Computed values

crystal, symmetry, case, theory, remark, result
trigonal ordered ZnS0.25Te0.75, "P3m1, No. 156", "point defect Bi_Te (site 2 of 3), 1 in 12", DFT-PBEsol, "doubtful: the moment doesn't fit the electron count, so bands are partly filled on this k-mesh", net spin magnetic moment per cell 0.559 μB; maximum site-projected spin moment 0.141 μB
BaN6, P21/m, "Ge substituting for N (site 5 of 6), 1 in 48", DFT (LDA), -, net spin magnetic moment per cell 1 μB; maximum site-projected spin moment 0.513 μB
monoclinic BaAg2IrF8, "P2/m, No. 10", "point defect Li_i⁰, 36-atom cell", HSEsol, -, net spin magnetic moment per cell 2 μB; maximum site-projected spin moment 0.608 μB
Mg3Cd2ZnS6, P3m1, "Al substituting for Zn, 1 in 4", DFT (r2SCAN), "doubtful: the moment doesn't fit the electron count, so bands are partly filled on this k-mesh", net spin magnetic moment per cell 0.555 μB; maximum site-projected spin moment 0.026 μB
Ta2VO6, P42/mnm, "Nb substituting for Ta, 1 in 8", DFT (r2SCAN), not the ground state, net spin magnetic moment per cell 12 μB; maximum site-projected spin moment 2.201 μB
ScIn2AlN4, P2/m, "Zn substituting for Al, 1 in 4", r²SCAN+D3(BJ), doubtful, net spin magnetic moment per cell 0.950 μB
MnPt3O8, -, "point defect Cr_Pt in a sheet, 1 in 9", LDA+U, -, net spin magnetic moment per cell 11 μB; maximum site-projected spin moment 3.115 μB
TiClI2, Cmcm, "neutral Ti vacancy, 32-atom cell", r²SCAN+D3(BJ), -, net spin magnetic moment per cell 3.999 μB; maximum site-projected spin moment 0.968 μB
CaInVF6, P312, "neutral Cu interstitial, 27-atom cell", DFT (r2SCAN), -, net spin magnetic moment per cell 7 μB; maximum site-projected spin moment 2.164 μB
Cs2NaYCl6, Fm-3m, "neutral Cl vacancy, 30-atom cell", DFT-PBEsol, -, net spin magnetic moment per cell 1 μB; maximum site-projected spin moment 0.120 μB
monoclinic ordered K0.5Na0.5RuO3, "C2/c, No. 15", "point defect Li_Na, 25% Li", r²SCAN+D3(BJ), not the ground state, net spin magnetic moment per cell 8 μB; maximum site-projected spin moment 0.475 μB
Ti2SnPtS8, P3m1, "neutral S vacancy (site 1 of 8), 36-atom cell", r²SCAN+rVV10, -, net spin magnetic moment per cell 1.975 μB; maximum site-projected spin moment 0.545 μB